1. Rb2Li4BiSb (Pmm2): r2SCAN+rVV10 electron effective mass along the b axis 0.19 m₀, electron effective mass along the c axis 0.24 m₀, electron m* (∥ a) 0.27 m₀
2. monoclinic lead fluoride sulfate (C2/c), Tl_Pb: r2SCAN with HSE06 band edges ZPL position for electron capture by a center of charge 0 4.17 eV, reorganisation energy λ for electron capture by a centre of charge 0 1.45 eV, average phonon energy ⟨ħω⟩ for electron trapping at a defect of charge 0 50 meV, lower bound on the Huang–Rhys factor S for electron capture in charge state 0 29.1, classical ΔEb for nonradiative electron capture at charge 0 1.28 eV, luminescence peak if a centre of charge 0 captures an electron radiatively 2.72 eV
3. orthorhombic Au3GeBi (Imma): DFT-r2SCAN ε1 at 633 nm -8.6, imaginary part of the dielectric constant at a wavelength of 633 nm 23
4. cubic Ba2AgBi (Fm-3m), free carriers (electrons): HSE06 + spin-orbit coupling Seebeck coefficient S at T = 900 K and doping concentration 1e+18 cm⁻³ -25 μV/K, Seebeck coefficient S at T = 900 K and doping concentration 1e+19 cm⁻³ -64 μV/K, Seebeck coefficient S at T = 900 K and doping concentration 1e+20 cm⁻³ -182 μV/K, Seebeck coefficient S at T = 900 K and doping concentration 1e+21 cm⁻³ -70 μV/K
5. monoclinic K2LiPaTe4 (P2/m): r2SCAN+rVV10 electron effective mass along the b axis 3.9 m₀
6. tetragonal SrMgIr2Si (P4/nmm): DFT-r2SCAN heat of formation -0.71 eV atom⁻¹
7. monoclinic Y2AgP2O (C2/m), hole transport: r2SCAN + spin-orbit coupling (remark: The undoped crystal's own electrons and holes change the coefficient by 10 μV/K or more up to 10¹⁹ per cm³ at 300 K, up to 10²⁰ at 600 K and up to 10²⁰ at 900 K, and the second set's often at heavier doping and lower temperature too. Those values, of which some even have their sign reversed, hang on the gap, and on giving electrons and holes the same relaxation time. r2SCAN usually makes a gap too narrow. HSE06 gives these bands a gap of 0.35 eV) maximum power factor divided by relaxation time at 300 K 11 ×10¹⁰ W/(m K² s), maximum power factor divided by relaxation time at 600 K 23 ×10¹⁰ W/(m K² s), maximum power factor divided by relaxation time at 900 K 35 ×10¹⁰ W/(m K² s)
8. NaSr2InCl6 (R3): r2SCAN + spin-orbit coupling valence-band spin splitting 2 meV, spin splitting of the conduction band 0.00 meV, k-linear conduction-band spin-splitting coefficient 0.07 eV Å
9. triclinic RbSbS2 (P-1): r2SCAN+rVV10 shear modulus of elasticity 12.0 GPa, Young's modulus 30.3 GPa, Poisson ratio 0.27, density 3.85 g/cm³, B 21.1 GPa, universal anisotropy 0.89
10. alpha-calcium fluoride: HSEsol calculated Eg^dir 9.574 eV [experiment: smallest direct gap = 11.7 eV (fluorite, single crystal, Γ15-Γ1 interband transition, above exciton peak, reflection spectra)]
11. perovskite YGaO3, Fe_i: the study of a defect (r2SCAN, against HSE06's band edges) mid-gap defect formation energy in the most favourable chemical-potential limit 3.74 eV, ΔEf of the interstitial (EF at mid-gap, μ of the pure element) 3.74 eV
12. cubic perovskite BaRuO3 (Pm-3m): DFT-r2SCAN elastic modulus c11 320 GPa, elastic modulus c12 104 GPa, elastic modulus c44 94.8 GPa